Calculated properties

[PBE0] hafnium oxide (space group Pca2_1), (Sr_Hf + Ta_Hf) complex (remark: the host may rearrange around Sr_Hf–Ta_Hf(+1)): binding energy of the complex (> 0 is attractive) for (Sr_Hf–Ta_Hf)[+] from Sr_Hf[0] + Ta_Hf[+] = 0.27 eV